r2SCAN run on gamma-TiAl (space group P4/mmm) finished: scattering efficiency of the strongest Raman-active phonon = 0 ×10⁻⁹ per cm per sr, sum of the scattering efficiencies of all Raman lines = 0 ×10⁻⁹ per cm per sr